We ran r²SCAN on Ta₄Nb (I4/m) and found that its electron phonon coupling lambda is 1.10, its three lowest branches share of lambda is 31 %, its superconducting temperature is 10 K, its superconducting temperature anisotropic is 10 K, its superconducting temperature by McMillan's formula is 10 K and its superconducting temperature by Allen and Dynes formula is 11 K. Experiment gives Nb0.2Ta0.8 (alloy, Im-3m) a superconducting temperature of 4.65 K.